Within r2SCAN+rVV10 shifted to the HSE06 gap, monoclinic ZnGa2Te2S2 in No. 5 is found to have a refractive index n_b at 589 nm of 2.88, a refractive index at 589 nm nearly normal to the ab plane of 2.96 and a n (λ = 589 nm, E at 7° to a) of 3.07.
Within r2SCAN+rVV10 shifted to the HSE06 gap, hexagonal VS2 in No. 186 is found to have a refractive index for 589 nm light polarised normal to the c axis of 3.98 and an index of refraction along c at a wavelength of 589 nm of 3.56.
Within r2SCAN+rVV10 shifted to the HSE06 gap, monoclinic Ca2Mg2Bi3 in No. 12 is found to have a n (λ = 589 nm, E at 59° to a) of 3.79, a refractive index n_b at 589 nm of 3.94 and a refractive index at 589 nm at 23° to the c axis of 4.23.
tetragonal Na6Be2O5 in No. 136 was studied in r2SCAN shifted to the HSE06 gap, where its refractive index for 589 nm light polarised normal to the c axis equals 1.60 and its index of refraction along c at a wavelength of 589 nm equals 1.59.
triclinic PtTeBr2 in No. 2 was studied in r2SCAN+rVV10 shifted to the HSE06 gap, where its refractive index at 589 nm at 32° to the c axis equals 3.66, its refractive index at 589 nm for light polarized at 51° to b equals 4.50 and its n (λ = 589 nm, E at 40° to a) equals 5.27.
Within r2SCAN+rVV10 shifted to the HSE06 gap, triclinic C20H24As2Cl2O4S4 in No. 2 is found to have a refractive index at 589 nm at 14° to the c axis of 1.89, a refractive index at 589 nm for light polarized at 32° to b of 1.93 and a n (λ = 589 nm, E at 44° to a) of 2.08.
Within r2SCAN shifted to the HSE06 gap, orthorhombic SmLuS3 in No. 63 is found to have a refractive index n along [100] at λ = 589 nm of 2.82, a refractive index n_b at 589 nm of 2.73 and an index of refraction along c at a wavelength of 589 nm of 2.69.
rhombohedral FrFe(CO3)2 in No. 148 was studied in r2SCAN+U shifted to the HSE06 gap, where its refractive index for 589 nm light polarised normal to the c axis equals 1.87 and its index of refraction along c at a wavelength of 589 nm equals 1.65.